Calculated properties

Crystal & Symmetry & Theory & Result \\
\hline
TaPt$_{6}$Ge & P4/mmm, no. 123 & PBEsol & unit cell volume (Z = 1) 122.2 Å³ \\
Zr$_{3}$Se$_{2}$ & I4/mmm, no. 139 & LDA & unit cell volume (10 atoms) 203.5 Å³ \\
InS & I4/mcm, no. 140 & optB86b-vdW & unit cell volume 399.0 Å³; number of formula units Z 8 \\
CoU$_{2}$S$_{5}$ & C2/c, no. 15 & r²SCAN & unit cell volume 631.7 Å³; number of atoms in the cell 32 \\